First-principles data

When KCmSiSe4 in P21 is calculated with r2SCAN+rVV10, the total magnetization is 0.00 μB per formula unit.